According to DFT (r2SCAN), BaCa2I2Br4 in C2, #5 has a unit cell volume of 713.2 Å³ and a number of atoms in the cell of 18. According to DFT (r2SCAN), Sr3PtN2S2 in P-1, #2 has a unit cell volume of 186.9 Å³ and a number of formula units Z of 1. At the hybrid DFT (HSE06) level, Cs2O8IBr in I-4m2, #119 shows a unit cell volume of 529.8 Å³ and a number of formula units Z of 2. At the DFT (r2SCAN) level, MoGa12 in Im-3m shows a unit cell volume (26 atoms) of 460.5 Å³. According to revPBE, BiAlPAs in Pmm2, #25 has a unit cell volume (4 atoms) of 114.5 Å³. According to r2SCAN+U, natisite-type Li2VSiO5 has a unit cell volume (Z = 2) of 179.1 Å³. According to DFT (r2SCAN), Ba2BN2I in R-3m has a unit cell volume (hexagonal axes, 18 atoms) of 490.6 Å³. According to DFT (PBEsol), B20 RuSi has a unit cell volume (Z = 4) of 103.2 Å³. According to DFT (r2SCAN), Mn5GeSi2 in Amm2, #38 has a unit cell volume of 417.9 Å³ and a number of formula units Z of 4. At the DFT (r2SCAN) level, Ta2VAu2 in I4/mmm, #139 shows a unit cell volume of 166.7 Å³ and a number of formula units Z of 2. At the DFT (r2SCAN) level, Cd3Ag3Al2 in P-62m, #189 shows a unit cell volume (8 atoms) of 156.1 Å³. At the PET-OMAD-S (machine-learned potential) level, TiNbC2 in R-3m shows a unit cell volume (hexagonal axes) of 125.4 Å³ and a number of atoms in the cell of 12.